ordered BeI0.5Cl1.5 [Cm]
functional: HSE06
computed least direct gap: 6.52 eV
computed band gap with spin-orbit coupling: 6.35 eV
computed least direct gap with spin-orbit coupling: 6.37 eV

Cs2NaSmCl6 [Fm-3m]
functional: r2SCAN+rVV10
remark: 4f levels left out
energy above hull: 0.0 meV/atom
density: 3.49 g/cm³

ZrCo2P2 [P-3m1]
functional: vdW-DF3-opt2
lowest optical phonon at the zone centre (negative if imaginary): 171.4 cm⁻¹

GaAlCl4 [Pnna]
functional: r2SCAN and r2SCAN+rVV10
static dielectric constant: 16.5

zirconium diphosphide [Pnma]
functional: r2SCAN+SOC
remark: The undoped crystal's own electrons and holes change the coefficient by 10 μV/K or more up to 10²¹ per cm³ at 300 K, up to 10²¹ at 600 K and up to 10²¹ at 900 K, and the second set's often at heavier doping and lower temperature too. Those values, of which some even have their sign reversed, hang on the overlap, and on giving electrons and holes the same relaxation time. r2SCAN can close a real gap. HSE06 gives these bands no gap
undoped conductivity over relaxation time (a, 300 K): 140 ×10¹⁸ per Ω m s
undoped conductivity over relaxation time (a, 600 K): 130 ×10¹⁸ per Ω m s
undoped conductivity over relaxation time (a, 900 K): 130 ×10¹⁸ per Ω m s
undoped conductivity over relaxation time (b, 300 K): 120 ×10¹⁸ per Ω m s
undoped conductivity over relaxation time (b, 600 K): 120 ×10¹⁸ per Ω m s
undoped conductivity over relaxation time (b, 900 K): 130 ×10¹⁸ per Ω m s

Ca2Cu4Si3P [P4mm], neutral V_{Cu} (next to 2 P and 2 Si), 30-atom cell, chemical potentials of the pure elements
functional: PBEsol
formation energy: 1.05 eV

CdCoAl4O8 [F-43m]
functional: B1WC
largest spin moment on one atom: 2.655 μB

AcHS [P63/mmc], absolute temperature 300 K
functional: r²SCAN
lattice thermal conductivity: 8.3 W/(m K)
isotopically pure lattice thermal conductivity: 8.8 W/(m K)
lattice thermal conductivity in 100 nm grains: 5.2 W/(m K)
lattice thermal diffusivity: 5.6 mm²/s
isochoric heat capacity: 1.47 MJ/(m³ K)
heat capacity weighted anharmonic linewidth percent of frequency: 1.2

CaTi2O4 [Pnma]
functional: r2SCAN+U
field gradient Vzz (Ca): -1.03 ×10²¹ V/m²
field gradient's asymmetry (Ca): 0.63
quadrupole coupling size (Ca): 1.01 MHz
highest NQR line (Ca): 0.208 MHz

lanthanum cobalt oxyphosphide [P4/nmm]
functional: r²SCAN
quadrupole coupling size (O): 0.848 MHz
highest NQR line (O): 0.254 MHz

Rb2CaTa2O7 [I4/mmm]
functional: r²SCAN
mean Bader basin volume (Rb): 24.2 Å³
mean Bader basin volume (Ca): 12.4 Å³
mean Bader basin volume (Ta): 8.9 Å³
mean Bader basin volume (O): 14.2 Å³

C5H5AgO4 [C2/c]
functional: r2SCAN+rVV10 shifted to the HSE06 gap
refractive index at 589 nm (at 51° from a): 1.62
refractive index at 589 nm (at 36° from c): 1.73
refractive index at 589 nm (along b): 1.75

ordered Cd0.25Zn0.75S0.75Se0.25 [P3m1], neutral Zn_{Cd} (next to 1 S and 3 Se), 48-atom cell, chemical potentials of the pure elements
functional: PBEsol
formation energy: -0.52 eV

K2Pd(CO3)2 [C2/m]
functional: r²SCAN
field gradient Vzz (K): 1.04 ×10²¹ V/m²
field gradient's asymmetry (K): 0.28
quadrupole coupling size (K): 1.52 MHz
highest NQR line (K): 0.770 MHz
field gradient Vzz (C): 2.95 ×10²¹ V/m²
field gradient's asymmetry (C): 0.42

IrPtGe2 [Pmc21]
functional: r²SCAN
interband ε2 (3 eV): 17
interband ε2 (5 eV): 12

Tb6Ni2Sn [Immm]
functional: r²SCAN
interband ε2 (3 eV): 12
interband ε2 (5 eV): 6.2

SrSb2Sc2O7 [R32]
functional: r2SCAN+D3(BJ)
static dielectric constant: 9.0

ScNbCo4 [F-43m]
functional: r²SCAN
site moments (Sc): -0.27 μB
site moments (Nb): -0.47 μB
site moments (Co): 1.46 μB

SrHoCuS3 [Cmcm]
functional: r2SCAN shifted to the HSE06 gap
refractive index at long wavelengths: 2.41
electronic permittivity: 5.82
refractive index at 589 nm: 2.55
birefringence at long wavelengths: 0.079
birefringence at 589 nm: 0.089
onset of direct absorption at 1 per μm: 2.93 eV

C7H12O10PbS [P-1]
functional: r2SCAN+rVV10
formation energy: -0.83 eV/atom

ScCu2Zn9 [I41/amd]
functional: r²SCAN
plasma frequency: 4.17 eV
rms Fermi velocity: 6.36 ×10⁵ m/s
resistivity times mean free path: 19.6 ×10⁻¹⁶ Ω m²
lowest plasma frequency: 3.70 eV
highest plasma frequency: 4.39 eV
resistivity times mean free path along best axis: 17.9 ×10⁻¹⁶ Ω m²

(11-3)-oriented ordered Cd0.5Zn0.5S surface [Cm], CdZnS2 termination above CdZnS2, from the bulk band edges
functional: HSE06
surface ionization energy: 6.72 eV

Cr5Ru3 [Cmmm], lattice parameters set to Cr5Fe3 values
functional: rVV10
density of states within about 0.2 eV of the Fermi level: 0.998 states/eV per atom

Lu3CoC4 [Immm], neutral V_{C}, C-rich limit
functional: r²SCAN
formation energy: 1.52 eV

TaTi2Mo3Al2 [C2]
functional: HSE06
density of states within about 0.2 eV of the Fermi level: 0.655 states/eV per atom

Ca4InSi3 [Pmm2]
functional: r²SCAN
mean interband ε2 from 800 to 2500 nm: 8.3

Sr6IrAg [P-31c]
functional: r²SCAN
magnetisation: 0.009 T
spin polarisation at Fermi level: 13 %

a-Ge22Sb20Se19S39 (at.%)
functional: r2SCAN+rVV10
remark: a learned potential made the glass
density: 4.067 g/cm³
Young's modulus: 22.504 GPa
mean coordination: 2.660
mean bond length: 2.425 Å
formation energy: -0.202 eV/atom

Ba2NpSnS6 [P21/c]
functional: r2SCAN+rVV10
hole mass (at 11° from the normal to the ab plane): 2.1 m_e
hole mass (along b): 3.5 m_e
hole mass (at 11° from a): 3.5 m_e

Mn2Ga3 [P-3m1], (01-12) surface
functional: r²SCAN
work function: 4.43 eV

ordered Sn0.5Ge0.5O2 [Pmmm]
functional: HSE06
volume: 10.7 Å³/atom

MgIn4Sn3 [Immm]
functional: r²SCAN
states at the Fermi level: 0.41 per eV per atom